Calculated properties

compound & space group & system & functional & remark & result \\
\hline
Ba2RuO6 & C2/m & - & r2SCAN & - & density 5.78 g/cm^3; energy above the convex hull of competing phases 6 meV/atom; cohesive energy 4.97 eV/atom; DOS(E$_F$) 0.38 per eV per atom \\
hexagonal W$_2$Ir$_3$Co$_3$ & No. 187 & - & mBEEF & - & electronic density of states near the Fermi level (within about 0.2 eV) 0.453 states/eV per atom; DOS spin polarization near E$_F$ 2.34 %; maximum atom-resolved spin moment 1.350 μB \\
MgHg3S4 & P-43m & Mg vacancy & r2SCAN+rVV10 with HSE06 band edges & - & (2+/4+) defect level above the top of the valence band 0.49 eV; (2+/4+) defect level below the bottom of the conduction band 0.88 eV; (0/2+) defect level above the top of the valence band 0.75 eV; (0/2+) defect level below the bottom of the conduction band 0.62 eV; (2-/0) defect level above the top of the valence band 0.81 eV; (2-/0) defect level below the bottom of the conduction band 0.56 eV \\
hexagonal copper(I) thiocyanate & No. 186 & oxygen on the nitrogen site (ON) & r2SCAN with HSE06 band edges & - & number of unpaired electrons (q = +1) 0.00; number of unpaired electrons (q = 0) 1; number of unpaired electrons (q = -1) 0.00 \\
tetragonal K$_2$CaNpF$_8$ & No. 119 & - & r2SCAN+U & - & 2p-projected electron count per F site in the occupied bands 5.6; normalized first moment of the occupied F 2p projected density of states about the VBM -3.05 eV \\
Ag6IrF12 & R-3 & - & r2SCAN & - & Ag RMS displacement per axis at 0 K 0.047 Å; Ir RMS displacement per axis at 0 K 0.035 Å; F RMS displacement per axis at 0 K 0.075 Å \\
hexagonal CaHfCu$_4$Al$_2$ & No. 187 & - & r2SCAN & - & worst-axis ρ$_{0λ}$ 38.0 ×10⁻¹⁶ Ω m² \\
trigonal Bi$_2$In$_2$Se$_5$ & No. 164 & - & r2SCAN+rVV10 & - & Fermi-level density of states g(E$_F$) in the presence of SOC 0.22 per eV per atom \\
ScSnH & P-6m2 & - & r2SCAN & - & average volume per atom 16 A^3/atom \\
orthorhombic VAsO$_4$ & No. 52 & - & r2SCAN shifted to the HSE06 gap & - & refractive index for 589 nm light polarised parallel to the a-axis 2.53; refractive index at 589 nm for light polarized along b 2.51; index of refraction along c at a wavelength of 589 nm 2.63 \\
In3AlSb3As & Pmm2 & - & PET-OMat-S (machine-learned potential) & - & lowest zone-centre optic mode frequency (negative when imaginary) 35.43 cm⁻¹ \\
cubic Pa$_6$NCl$_{15}$ & No. 229 & - & HSE06 & - & size of the largest magnetic moment inside any protactinium atomic sphere 0.79 μB \\
monoclinic Mn$_2$Pd$_3$Ni & No. 12 & - & PBEsol & - & electronic density of states near the Fermi level (within about 0.2 eV) 0.760 states/eV per atom; DOS spin polarization near E$_F$ -11.33 %; maximum atom-resolved spin moment 3.625 μB \\
rhombohedral Y$_8$CS$_3$ & No. 166 & - & r2SCAN+rVV10 & - & plasma energy ħω_p 1.15 eV; rms electron group velocity at E$_F$ 2.35 ×10⁵ m/s; product of resistivity and mean free path 95.7 ×10⁻¹⁶ Ω m²; minimum plasma energy ħω_p 0.91 eV; ω$_p$,max 1.25 eV; product of bulk resistivity and mean free path (ρ$_{0λ}$) along the optimal axis 83.0 ×10⁻¹⁶ Ω m² \\
tetragonal AgCuCdSiSe$_4$ & No. 82 & - & PBEsol & - & average volume per atom 23 A^3/atom \\
Ru2SbTe3 & Pm & - & r2SCAN & - & unscreened free-carrier plasma energy ħω_p 2.03 eV; lowest bare plasma energy over all polarisations 1.58 eV; lowest plasmon energy 19.60 eV; solar absorptance α$_s$ (opaque) 56 %; VLT (10 nm film) 25 %; bandwidth of hyperbolic dispersion 0.00 eV \\
trigonal In$_2$WO$_6$ & No. 150 & - & HSE06 & - & calculated bandgap 4.2 eV \\
tetragonal Al$_4$CON$_2$ & No. 121 & (101) surface plane, a half-occupied layer of O termination above Al, from the bulk band edges & r2SCAN & - & surface EA 3.0 eV \\
orthorhombic Ca$_2$Ir$_2$Ge & No. 71 & - & r2SCAN & - & total magnetic moment per atom 0.0 μ_B/atom \\
rhombohedral Ba$_3$La$_3$YTe$_8$ & No. 166 & - & r2SCAN+rVV10 & - & density of states at the Fermi energy 0.36 per eV per atom \\
hexagonal Ca$_3$Mg$_2$Au$_3$ & No. 193 & - & r2SCAN & - & mean Bader charge on calcium atoms 1.33 e; mean Bader charge on magnesium atoms 1.43 e; mean Bader charge on gold atoms -2.27 e \\
Hf-for-Ni substitution at the NiSi/Si interface, NiSi(101) ∥ Si(111) & - & 1.95 × 10¹⁴ atoms per square centimeter & HSE06 & another sort of site lies lower; a lone dopant may differ; an idealized interface; the same calculation in r2SCAN failed its lab check & energy at the Ni site in the second atomic layer of NiSi relative to the main interface site 0.00 eV; energy for Ni-site substitution in the NiSi interior with respect to the main interfacial site 2.31 eV \\
MgRhIn & P42/mmc & - & r2SCAN & - & bandwidth of hyperbolic dispersion 0.00 eV; interband ε$_2$ averaged over 800–2500 nm 6.2 \\
orthorhombic silver copper sulfide & No. 62 & (001) surface plane, S termination above Ag, from the bulk band edges & r2SCAN & - & surface EA 4.6 eV \\